Formula, Space group, Functional, Result
Sc4TiIn5, "P4/mmm, #123", DFT (r2SCAN), unit cell volume 216.3 Å³; number of atoms in the cell 10; volume per atom 21.63 Å³
RbNa2Bi, "Fm-3m, #225", DFT (r2SCAN), unit cell volume (16 atoms) 513.1 Å³